{"compound": "CaBi2O4", "space_group": "C2/m", "method": "HSE06+BSE", "reflectance R at λ = 589 nm [%]": 17.38, "refractive index n (λ = 589 nm)": 2.430}
{"compound": "Ag3BiSe4", "space_group": "I-42m", "method": "r2SCAN", "reflectance R at λ = 589 nm [%]": 20.37, "refractive index n (λ = 589 nm)": 2.256, "extinction coefficient k at 589 nm": 0.855, "refractive index n (λ = 193 nm)": 2.213, "extinction coefficient k at 193 nm": 1.423}